We ran r²SCAN, from the optical spectrum on tetragonal AlZrTe (P4/nmm) and found that its intraband plasma frequency is 4.26 eV.